With r2SCAN+rVV10, we obtain for Cs2WO3Te (Cmc21) a formation energy per atom of -1.95 eV per atom.
Calculations on CrRb$_2$Cl$_4$ (P2$_1$/c) with r2SCAN+U+rVV10 yield a formation energy per atom of -1.86 eV per atom.
With hybrid DFT (HSE06), we obtain for CsLuS2 (I-42d) a formation energy per atom of -1.82 eV per atom.
Calculations on NiYN (P4$_2$/mmc) with DFT (r2SCAN) yield a formation energy per atom of -1.07 eV per atom.